According to r2SCAN+D3(BJ), zirconium platinum sulfide (ZrPtS4) in P2/m, monoclinic (+1% uniaxial strain parallel to [001]) has a longest Pt bond length in the first coordination shell of 2.438 angstrom and an average lateral strain of -0.219 %.

According to r²SCAN, La2Sc2HfZrPt4 in C222 has a longest Pt bond length in the first coordination shell of 2.706 angstrom.

At the r²SCAN level, platinum bismuth telluride (PtBiTe) in Pmn21, orthorhombic (+2.4% uniaxial strain parallel to [001]) shows a longest Pt bond length in the first coordination shell of 2.818 angstrom and an average lateral strain of -0.805 %.